Simulation summary

[r2SCAN] NbLaPb2O6 [I4/m]: unit cell volume (20 atoms) = 307.6 Å³
[r2SCAN] AgRuAs [P4/nmm]: unit cell volume = 101.7 Å³, number of formula units Z = 2, volume per atom = 16.95 Å³
[PBEsol] PtNiSe2 [Pnnm]: unit cell volume = 133.8 Å³, number of atoms in the cell = 8
[r2SCAN] ZnCu [P2_13]: unit cell volume (Z = 4) = 102.4 Å³
[PBE] W3TaSi8 [Pmmm]: unit cell volume (Z = 1) = 167.2 Å³
[r2SCAN] Hf2YN3 [P-3m1]: unit cell volume = 74.34 Å³, number of formula units Z = 1
[r2SCAN] A15 niobium stannide: unit cell volume = 149.1 Å³, number of atoms in the cell = 8, volume per atom = 18.64 Å³
[r²SCAN+U] InNiNaF6 [P321]: unit cell volume = 342.9 Å³, number of formula units Z = 3
[r²SCAN+rVV10] ZnMgGe2As4 [C2]: unit cell volume = 746.2 Å³, number of formula units Z = 4, volume per atom = 23.32 Å³
[MACE-MPA-0 (machine-learned potential)] Y2Ge2O7 [C2/m]: unit cell volume = 319.1 Å³, number of formula units Z = 2
[MACE-MPA-0 (machine-learned potential)] AgMgZn4 [P-6]: unit cell volume = 96.78 Å³, number of atoms in the cell = 6
[PET-OMat-S (machine-learned potential)] SrVO2 [C2/m] (remark: doubtful): unit cell volume = 108.7 Å³, number of atoms in the cell = 8, volume per atom = 13.58 Å³